DFT results

WC run on cotunnite HfO2 in Pnma, -1% uniaxial strain along [010] finished: calculated band gap = 3.22 eV [measured: unstrained HfO2 (phase not stated): band gap = 5.9 eV]
G0W0 with spin-orbit coupling run on AlOBr in Pca21 finished: calculated band gap = 5.95 eV
DFT-HSE06 run on K2PdBr4F2 in C2/m finished: calculated band gap = 1.36 eV
HSEsol+SOC run on Ta2W3Ti2 in R-3m, on the lattice of Ta2W3Mo2 finished: calculated band gap = 0.00 eV
DFT-HSE06 run on AgLaPt2Al2 in P-3m1 finished: calculated band gap = 0.00 eV
HSEsol run on Cs4IrO4 in C2/m finished: calculated band gap = 2.01 eV
DFT-HSE06 run on Th5Ir2Pt2Cd in P2/m finished: calculated band gap = 0.00 eV
DFT-HSE06 run on Hf2ZrN4 in Pnma finished: calculated band gap = 0.70 eV
DFT-HSE06 run on Li4Yb3Si2N6 in C2/m finished: calculated band gap = 1.59 eV
DFT-HSE06 run on Ga2Al2N3P in Cmm2 finished: calculated band gap = 0.90 eV
DFT-r2SCAN run on Ba3Pt4Zn7 in C2/m finished: calculated band gap = 0.00 eV
DFT-HSE06 run on Na3AlS3 in P2_1/c finished: calculated band gap = 4.07 eV
EV93 run on (100) Rb2NiS2 surface in Immm, 10.3 Å film (remark: doubtful: the gap is so narrow that the bands may be crossed or inverted) finished: calculated band gap = 0.08 eV
DFT-HSE06 run on Ba3AgSbO6 in R-3c finished: calculated band gap = 3.56 eV
r²SCAN+rVV10 run on C16H22N8NiO10 in P-1 finished: calculated band gap = 2.80 eV
DSH run on C14H24Ge2 in C2/m finished: calculated band gap = 7.69 eV
DFT-PBEsol run on Hf8V in I4/mmm, on the lattice of Ta8V finished: calculated band gap = 0.00 eV
DFT-r2SCAN run on Ru2TaSn in I4/mmm finished: calculated band gap = 0.00 eV
evGW0@r²SCAN run on tetragonal BaO2 in I4/mmm finished: calculated band gap = 4.25 eV
DFT-r2SCAN run on RePd2 in Cmcm finished: calculated band gap = 0.00 eV
DFT-HSE06 run on Y6ZnSe3S2 in C2/m finished: calculated band gap = 0.00 eV
DFT-HSE06 run on BiRuTe in P2_1/c finished: calculated band gap = 0.83 eV
DFT-PBEsol run on (100) PdIn surface in C2/m, 17.7 Å film finished: calculated band gap = 0.00 eV [measured: bulk PdIn (B2, Pm-3m): band gap = 0 eV (a metal, no gap)]
DFT-r2SCAN run on YMn2S4 in P-1 finished: calculated band gap = 0.56 eV